Calculations on CuPtCo (P3m1) with SevenNet-l3i5 (machine-learned potential) yield a conventional cell volume of 38.48 Å³, a number of atoms in the cell of 3 and a volume per atom of 12.83 Å³.
Calculations on Al2In3P2As3 (R3m) with GAM yield a cell volume (hexagonal axes) of 786.1 Å³ and a number of atoms in the cell of 30.
Calculations on SnAuAg4 (C2/m) with DFT (PBEsol) yield a unit cell volume of 211.7 Å³, a number of atoms in the cell of 12 and a volume per atom of 17.64 Å³.
Calculations on SnGe3C2 (P3m1) with HSE06 hybrid DFT yield a cell volume of 101.1 Å³ and a number of formula units Z of 1.
Calculations on U5P2S3 (R-3m) with r2SCAN meta-GGA yield a unit cell volume (hexagonal axes, Z = 3) of 666.6 Å³ and a volume per atom of 22.22 Å³.
Calculations on AlGa2BiN4 (C2) with DFT (PBEsol) (remark: doubtful: it relaxed to a cell whose proportions differ from the given one's by over 8%) yield a conventional cell volume (16 atoms) of 208.5 Å³.
With r2SCAN meta-GGA, we obtain for Ti2Pd2Pt (Cmcm) a volume of the conventional unit cell of 307.2 Å³ and a number of atoms in the cell of 20.
Calculations on CsCl-type potassium iodide with DFT (PBE) yield a unit cell volume of 81.66 Å³ and a number of formula units Z of 1.
Calculations on In2Ag2SeS3 (Pm) with MS0 yield a volume of the conventional unit cell (8 atoms) of 209.3 Å³.
Calculations on Al2LuLaO6 (P4/mmm) with SevenNet-l3i5 (machine-learned potential) yield a unit-cell volume (Z = 1) of 105.2 Å³.
Calculations on La2Ca3N4 (Cmc2_1) with r2SCAN meta-GGA yield a cell volume V of 640.8 Å³ and a number of formula units Z of 4.
Calculations on Zr2CN (R-3m) with PET-OMat-S (machine-learned potential) yield a unit cell volume (hexagonal axes) of 151.4 Å³, a number of formula units Z of 3 and a volume per atom of 12.61 Å³.
Calculations on AuHgS (C2/m) with r2SCAN meta-GGA yield a volume of the conventional unit cell of 299.5 Å³ and a number of formula units Z of 4.
With r2SCAN meta-GGA, we obtain for MnSe2O5 (C2/c) a unit cell volume of 452.5 Å³, a number of atoms in the cell of 32 and a volume per atom of 14.14 Å³.
Calculations on Cu2AgRh (Pmm2) with DFT-LDA yield a cell volume (4 atoms) of 52.06 Å³.
Calculations on Fe4Lu3YO12 (Pm) with PBE+U yield a conventional cell volume of 224.4 Å³, a number of atoms in the cell of 20 and a volume per atom of 11.22 Å³.
With PET-OMat-S (machine-learned potential), we obtain for W2TaTi (F-43m) a cell volume of 265.9 Å³ and a number of formula units Z of 4.
With optB88-vdW, we obtain for Li2TiSe3 (Imm2) a cell volume V (12 atoms) of 295.1 Å³.
With HSE06 hybrid DFT, we obtain for RuHfSi (P-6m2) a unit cell volume (Z = 1) of 47.59 Å³.
With PET-OMAD-S (machine-learned potential), we obtain for Al2B2N3As (R3m) a cell volume V (hexagonal axes) of 244.6 Å³ and a number of atoms in the cell of 24.
With r2SCAN meta-GGA, we obtain for orthorhombic AgCsCl2 a volume of the conventional unit cell (16 atoms) of 481.1 Å³ and a volume per atom of 30.07 Å³.
Calculations on AtCl3 (Cmc2_1) with r²SCAN+D3(BJ) yield a cell volume of 506.1 Å³ and a number of formula units Z of 4.
With r2SCAN meta-GGA, we obtain for Pd7ScAs2 (I4/mmm) a unit cell volume of 326.0 Å³ and a number of atoms in the cell of 20.
Calculations on Zn3Hg2O5 (C2) with r²SCAN+rVV10 yield a cell volume of 281.6 Å³ and a number of atoms in the cell of 20.
Calculations on Ga5As4Sb (R-3m) with GFN1-xTB (tight binding) yield a cell volume (hexagonal axes) of 602.3 Å³ and a number of formula units Z of 3.
With r2SCAN meta-GGA, we obtain for SrBCCl (Cmce) a unit-cell volume (Z = 8) of 519.7 Å³.
Calculations on Sb4H3Cl9 (Pm) with r²SCAN+D4 yield a cell volume V of 443.7 Å³ and a number of formula units Z of 1.
With r2SCAN meta-GGA, we obtain for B2 CdAu a unit cell volume of 37.66 Å³ and a number of formula units Z of 1.
Calculations on Al8P7As (R3m) with GFN1-xTB (tight binding) yield a unit cell volume (hexagonal axes) of 1031 Å³ and a number of formula units Z of 3.
Calculations on CdMnSm4 (F-43m) with DFT (PBE) yield a conventional cell volume of 2676 Å³ and a number of formula units Z of 16.
With r2SCAN meta-GGA, we obtain for Al2In3PSb4 (R3m) a unit cell volume (hexagonal axes, 30 atoms) of 925.6 Å³.
Calculations on Co5Lu (P6/mmm) with r2SCAN meta-GGA yield a volume of the conventional unit cell of 80.34 Å³, a number of formula units Z of 1 and a volume per atom of 13.39 Å³.